Sc3HfCu2 (P4mm), (110) surface, 9.0 Å film / DFT-HSE06 (remark: doubtful: it includes the strain energy of another functional's geometry) / γ_surf 1.30 J/m2
KNF5 (No. 12) / r2SCAN+rVV10 / stiffness coefficient c46 -1.0 GPa
glassy As28Sb10Te38Se24 (at.%) / r2SCAN+rVV10 (remark: a learned potential made the glass; this method failed its lab check; its conductivities tend to be low) / κAF at 100 K 0.132 W/mK / κAF at 150 K 0.137 W/mK / κAF at 200 K 0.139 W/mK / κAF at 250 K 0.140 W/mK / κAF at 400 K 0.141 W/mK / κAF at 500 K 0.141 W/mK
NiRh4Pd (P4/mmm) / DFT-r2SCAN / Ni 3d PDOS per atom integrated over occupied states 8.7 / band center ε_3d − EF of occupied Ni states -2.22 eV / Rh 4d PDOS per atom integrated over occupied states 8.2 / band center ε_4d − EF of occupied Rh states -2.96 eV / Pd 4d PDOS per atom integrated over occupied states 9.2 / band center ε_4d − EF of occupied Pd states -3.17 eV
Ba3Fe2TiO8 (barium iron titanium oxide) (No. 40) / r2SCAN+U / stiffness coefficient c11 200 GPa / stiffness coefficient c12 45.6 GPa / stiffness coefficient c13 54.7 GPa / stiffness coefficient c22 228 GPa / stiffness coefficient c23 75.7 GPa / stiffness coefficient c33 207 GPa
K2(OH)Br (P21/m), Cl on O's site, in the growth that favours it most / r2SCAN with HSE06 band edges / charge-state +1 formation energy (EF at the VB maximum) 0.26 eV / charge-state 0 formation energy (EF at the VB maximum) 3.66 eV / charge-state -1 formation energy (EF at the VB maximum) 7.36 eV
B4As3P (No. 215) / DFT-PBEsol / hole effective mass mh* harmonically averaged over directions 0.252 m_e / Hill-averaged shear modulus GH 135.3 GPa / E_Hill 311.1 GPa / frequency of the highest optical mode at Γ in the computed cell 747.0 cm^-1 / ΔE_mix vs. F-43m BP and F-43m BAs 11.20 meV per atom / isotropic Poisson ratio (VRH) 0.149
YMnO2(BO3) (No. 19) / r2SCAN+U / mean atomic volume 10.5 Å³/atom
DyCo3Ga2 (P6/mmm) / DFT-r2SCAN / Vzz at the Ga nucleus -9.84 ×10²¹ V/m² / Ga quadrupolar asymmetry parameter ηQ 0.81 / Ga NQCC (absolute value) 40.7 MHz / frequency of the uppermost Ga NQR line 22.5 MHz
Pt3Ag2 intermetallic (No. 63) / DFT-r2SCAN / magnetic moment 0.00 Bohr magnetons per atom
CaAg2TiS4 (calcium silver titanium sulfide) (No. 121) / DFT-r2SCAN / stiffness coefficient c11 75.2 GPa / stiffness coefficient c12 56.9 GPa / stiffness coefficient c13 48.2 GPa / stiffness coefficient c33 48.1 GPa / stiffness coefficient c44 12.4 GPa / stiffness coefficient c66 6.6 GPa
Bi3CuO6 (bismuth copper oxide) (No. 10) / r2SCAN+U+rVV10 / volumetric mass density 9.10 g/cm3 / formation energy ΔEcp relative to the most competing phases 84 meV per atom
C8H20Cl2N2O3Pt (P-1) / r2SCAN+rVV10 / N 2p PDOS per atom integrated over occupied states 3.7 / nitrogen 2p band centre (filled states only, valence band top at zero) -5.69 eV / H 1s PDOS per atom integrated over occupied states 0.6 / hydrogen 1s band centre (filled states only, valence band top at zero) -4.90 eV / Pt 5d PDOS per atom integrated over occupied states 7.9 / platinum 5d band centre (filled states only, valence band top at zero) -3.13 eV
NdB3O6 (C2/c), Cl on O's site, site 8f at 0.2 0.41 0.5 / r2SCAN with HSE06 band edges (remark: 4f levels left out) / (+1/-1) CTL above the VBM 4.98 eV / (+1/-1) CTL below the CBM 2.40 eV
C3H4KN7O (P21) / r2SCAN+rVV10 / stiffness coefficient c11 22.1 GPa / stiffness coefficient c12 13.9 GPa / stiffness coefficient c13 19.1 GPa / stiffness coefficient c22 38.1 GPa / stiffness coefficient c23 21.4 GPa / stiffness coefficient c33 87.5 GPa
Sc2GaAl intermetallic (No. 225) / DFT-PBEsol / magnetic moment 0.00 Bohr magnetons per atom